{"compound": "monoclinic Cd₂Sn₂AsP₃", "space_group": "C2", "method": "Boltzmann equation in r²SCAN+rVV10", "wave-like tunneling fraction of the lattice thermal conductivity at 300 K from the Boltzmann transport equation with r2SCAN [%]": 0.43, "ratio of maximum to minimum directional lattice thermal conductivity at 300 K from the Boltzmann transport equation with the r2SCAN functional": 1.14, "κ_lat along the lowest-conductivity axis (T = 300 K, BTE, r²SCAN) [W m-1 K-1]": 11.18, "mean relative phonon linewidth at 300 K (BTE, r2SCAN) [%]": 0.87, "isotropically averaged lattice contribution to the thermal conductivity at 300 K (vdW-corrected r2SCAN) [W m-1 K-1]": 11.9}
{"compound": "rhombohedral Bi₁₀Se₃", "space_group": "R3̄m", "method": "Boltzmann equation in r²SCAN+D4", "wave-like tunneling fraction of the lattice thermal conductivity at 300 K from the Boltzmann transport equation with r2SCAN [%]": 11.64, "mean fractional phonon linewidth ⟨Γ/ω⟩ at T = 300 K from vdW-corrected r²SCAN [%]": 3.2}
{"compound": "cubic In₃AlP₄", "space_group": "P4̄3m", "method": "Boltzmann equation in r²SCAN", "wave-like tunneling fraction of the lattice thermal conductivity at 300 K from the Boltzmann transport equation with r2SCAN [%]": 0.44, "ratio of maximum to minimum directional lattice thermal conductivity at 300 K from the Boltzmann transport equation with the r2SCAN functional": 1.00, "κ_lat along the lowest-conductivity axis (T = 300 K, BTE, r²SCAN) [W m-1 K-1]": 37.94, "mean relative phonon linewidth at 300 K (BTE, r2SCAN) [%]": 0.53, "mean κ_lat at T = 300 K obtained by solving the phonon Boltzmann equation with r2SCAN force constants [W m-1 K-1]": 37.94}
{"compound": "HfZr3O8", "space_group": "I-42m", "method": "Boltzmann equation in r²SCAN", "wave-like tunneling fraction of the lattice thermal conductivity at 300 K from the Boltzmann transport equation with r2SCAN [%]": 23.01, "lattice thermal conductivity anisotropy κ_max/κ_min at 300 K (r2SCAN)": 1.2, "lattice thermal conductivity along the least conductive direction at 300 K (r2SCAN) [W m-1 K-1]": 3.03, "mean fractional phonon linewidth ⟨Γ/ω⟩ at T = 300 K from r²SCAN [%]": 6.1, "mean κ_lat at T = 300 K obtained by solving the phonon Boltzmann equation with r2SCAN force constants [W m-1 K-1]": 3.54}